Computed values

a-SiO2 covered by Ga; r2SCAN with HSE06 band edges (remark: a learned potential made the glass; doubtful); hole Schottky barrier 5.045 eV